compound & symmetry & system & method & remark & formation energy with Fermi level in mid gap [eV] \\
\hline
alpha-FeP4 & P21/c & C on P's site, site 4e at 0.49 0.22 0.97, in the growth that favours it most & r²SCAN with HSE06 band edges & - & 2.05 \\
Ga$_{2}$TeS$_{2}$ & Cc, monoclinic & Ga-site vacancy (V$_{Ga}$), 4a (0, 0.07, 0), allowed μ$_{i}$ giving the lowest defect ΔH$_{f}$ & r²SCAN+rVV10 with HSE06 band edges & further charges may be stable & 1.88 \\
ZrOTe & P4/nmm, tetragonal & O-on-Te antisite defect (O$_{Te}$), at the defect's most favorable μ limit & r²SCAN+rVV10 with HSE06 band edges & - & 1.89 \\
GeSi$_{3}$O$_{8}$ & P3$_{2}$21, trigonal & P dopant on a Si site (P$_{Si}$), Wyckoff site 3a, x = 0.73, y = 0, z = 2/3, growth conditions minimizing the defect's formation energy & r²SCAN with HSE06 band edges & - & -0.03 \\
La2Ti2O5S2 & I4/mmm & O vacancy, site 8g at 0 0.5 0.09, in the growth that favours it most & r²SCAN with HSE06 band edges & further charges may be stable; By its imaginary polar vibration the perfect crystal would distort at 0 K, and these numbers are for the undistorted form & 0.09 \\
titanium tin oxide Ti$_{3}$Sn$_{7}$O$_{20}$ & Cmmm, orthorhombic & O self-interstitial (O$_{i}$), at the defect's most favorable μ limit & r²SCAN with HSE06 band edges & further charges may be stable & 3.42 \\
alpha-NdB$_{3}$O$_{6}$ & - & Mg dopant on a Nd site (Mg$_{Nd}$), at the defect's most favorable μ limit & r²SCAN with HSE06 band edges & further charges may be stable & 0.95 \\
barium lutetium oxide Ba$_{3}$Lu$_{4}$O$_{9}$ & R32, rhombohedral & O-site vacancy (V$_{O}$), Wyckoff position 9d at (0.55, 0, 0), chemical potential limit that minimizes the defect formation energy & r²SCAN with HSE06 band edges & further charges may be stable; The perfect crystal gains by a distortion that a defect or a carrier set off in another calculation, so it is probably unstable at 0 K, and these numbers are for the undistorted form; From another starting structure this defect rearranged the whole cell, so a lower form exists, its energies are upper limits, and its levels may be wrong & -0.99 \\
ZnBeTe2 & Pmn21 & N on Te's site, site 2a at 0 0.39 0.27, in the growth that favours it most & r²SCAN+rVV10 with HSE06 band edges & - & 2.03 \\
Ge$_{3}$Si$_{13}$ & P1, triclinic & Ga dopant on a Ge site (Ga$_{Ge}$), 1a (0.5, 0.82, 0.06), allowed μ$_{i}$ giving the lowest defect ΔH$_{f}$ & r²SCAN with HSE06 band edges & - & 0.34 \\
cadmium zinc selenide CdZn$_{3}$Se$_{4}$ & P$\bar{4}$3m, cubic & Se-on-Cd antisite defect (Se$_{Cd}$), at the defect's most favorable μ limit & r²SCAN with HSE06 band edges & further charges may be stable & 1.67 \\
Al4SiO8 & C2/m & Si on Al's site, site 4i at 0.46 0 0.28, in the growth that favours it most & r²SCAN with HSE06 band edges & - & -0.09 \\